Formula; Symmetry; Theory; Mean imaginary dielectric constant ε₂ due to interband transitions at wavelengths of 800 to 2500 nm
LaNiSn; C2/m; r2SCAN meta-GGA; 29